Calculated properties

LaSnSbSe6 [P312] was studied in MACE-MPA-0 (machine-learned potential), where its volume of the conventional unit cell (Z = 1) equals 264.9 Å³.

Within PET-OMAD-S (machine-learned potential), Li3VS4 [P-43m] is found to have a volume of the conventional unit cell of 205.0 Å³ and a number of formula units Z of 1.

LiDy4MnCd2 [R-3m] was studied in DFT-PBEsol, where its volume of the conventional unit cell (hexagonal axes) equals 585.1 Å³ and its number of formula units Z equals 3.

Within MACE-MPA-0 (machine-learned potential), orthorhombic In₃BP₄ [Amm2] is found to have a volume of the conventional unit cell of 360.5 Å³ and a number of formula units Z of 2.

Within DFT-PBEsol, orthorhombic Nb₂TaMo [Pmmm] is found to have a volume of the conventional unit cell of 67.52 Å³ and a number of atoms in the cell of 4.

Within DFT-HSE06, SrAuH3 [R3m] is found to have a volume of the conventional unit cell (hexagonal axes, 15 atoms) of 218.9 Å³ and a volume per atom of 14.59 Å³.

rhombohedral Li₂B [R3̄m] was studied in BLYP, where its volume of the conventional unit cell (hexagonal axes) equals 266.2 Å³, its number of formula units Z equals 6 and its volume per atom equals 14.79 Å³.

In3AsO7 [C2221] was studied in DFT-r2SCAN, where its volume of the conventional unit cell (Z = 4) equals 499.8 Å³.